{"compound": "NaAlSe2O8", "space_group": "C2/m", "method": "GGA-PBEsol", "volume of the unit cell (Z = 2) [Å³]": 309.4}
{"compound": "Hf2Nb2C3", "space_group": "C2/m", "method": "r²SCAN", "unit cell volume (Z = 2) [Å³]": 187.7}
{"compound": "ZnPdSrSb2", "space_group": "P4/nmm, #129", "method": "r²SCAN", "unit-cell volume [Å³]": 242.4, "number of atoms in the cell": 10, "volume per atom [Å³]": 24.24}
{"compound": "ordered Ga0.5Al0.5As", "space_group": "P2/m, #10", "method": "GGA-PBEsol", "unit cell volume (8 atoms) [Å³]": 187.1}
{"compound": "Al2InYN4", "space_group": "I-4, #82", "method": "PET-OMAD-S+D3(BJ) (machine-learned potential)", "conventional cell volume [Å³]": 207.0, "number of formula units Z": 2}
{"compound": "Au2Cu", "space_group": "I4/mcm", "method": "SevenNet-0 (machine-learned potential)", "unit cell volume [Å³]": 195.8, "number of atoms in the cell": 12, "volume per atom [Å³]": 16.32}
{"compound": "NbRh3", "space_group": "Pm-3m", "method": "HSE", "unit cell volume [Å³]": 56.88, "number of atoms in the cell": 4}
{"compound": "Mn2FeTi3P6O24", "space_group": "R3, #146", "method": "r²SCAN+U", "unit-cell volume (hexagonal axes) [Å³]": 1341, "number of atoms in the cell": 108}